Task: estimate the r²SCAN+rVV10 result for MgIn5Se8 (F-43m, No. 216).
Answer: electrons per atom (filled shells, In 5s) 1.1, band centre from the Fermi level (filled shells, In 5s) -7.05 eV, electrons per atom (filled shells, In 5p) 1.6, electrons per atom (filled shells, Se 4p) 4.6 and band centre from the Fermi level (filled shells, Se 4p) -3.90 eV